First-principles data

r²SCAN gives Co5Si3 (space group P63/mcm, hexagonal) a unscreened plasma energy of free electrons of 3.14 eV, a least unscreened plasma energy over polarisations of 2.43 eV, a sunlight absorbed by an opaque piece of 50 %, a daylight through a 10 nm film of 27 % and a mean interband ε2 from 800 to 2500 nm of 23.